Task: estimate the PBEsol, at the ground state's structure result for Gd₆O(CO₃)₆(OH)₄ (P3, #143).
Answer: predicted Ce³⁺ 5d level position below the host CBM 0.84 eV

Task: estimate the PBEsol, at the ground state's structure result for NaAcSe2 (R-3m).
Answer: predicted Ce³⁺ 5d level position below the host CBM 0.29 eV

Q: What does r2SCAN+U, at the ground state's structure give for LiBaGa3N4 (P42/m)?
A: The predicted Ce³⁺ 5d level position below the host CBM is 0.58 eV.